Calculated properties

crystal	space group	theory	bulk modulus K [GPa]
TiVMoPt	F-43m	r²SCAN	206
Ba3HgTl	Cmcm	r2SCAN+rVV10	18